Calculated properties

Within DFT (r2SCAN), BaAu₃Ga₄ (space group P4/mmm, No. 123) is found to have a net moment of 0.00 μB/atom. Within r2SCAN+U, CsCdUI6 (space group P312) is found to have a nearest neighbours (Cd–I) of 3.02 Å, a nearest neighbours (U–I) of 3.16 Å and a nearest neighbours (Cs–I) of 3.88 Å.